DFT results

According to r2SCAN, the B interstitial (B_i) in Nb3AlC2 [No. 194] has an Eb of one added B atom of -1.26 eV, a ΔV on adding one B atom of -1.4 Å^3 and a change in the cell's net magnetic moment due to a single boron interstitial of 0.00 μB.
According to r2SCAN, interstitial B in Ni7PdSi8 [P-1] has an Eb of one added B atom of -2.15 eV, a ΔV on adding one B atom of 10.0 Å^3 and a change in the cell's net magnetic moment due to a single boron interstitial of 0.00 μB.